Sc3IrAg2 (Cmmm) was studied in r2SCAN, where its cell volume V equals 449.3 Å³, its number of atoms in the cell equals 24 and its volume per atom equals 18.72 Å³. Within r²SCAN+rVV10, RbLi2Br3 (Cmc21) is found to have a cell volume V of 728.2 Å³ and a number of formula units Z of 4. Within r²SCAN+rVV10, CsNa$_2$NbSe$_4$ (I$\bar{4}$2m, #121) is found to have a volume of the conventional unit cell (Z = 2) of 518.6 Å³. Au$_5$In (P2/m, #10) was studied in SevenNet-0 (machine-learned potential), where its unit cell volume (6 atoms) equals 112.9 Å³. NdMn$_6$Ge$_6$ (P6/mmm, #191) was studied in MACE-MPA-0 (machine-learned potential), where its unit cell volume (13 atoms) equals 195.8 Å³. YAuTe$_2$ (R$\bar{3}$m, #166) was studied in r2SCAN, where its unit cell volume (hexagonal axes, 12 atoms) equals 345.3 Å³. PtNiGeSi (P2$_1$/m, #11) was studied in PBE, where its unit cell volume (8 atoms) equals 116.8 Å³. Within PBEsol, Y$_2$ZnSi$_2$ (Immm, #71) is found to have a unit cell volume (10 atoms) of 196.0 Å³ and a volume per atom of 19.60 Å³.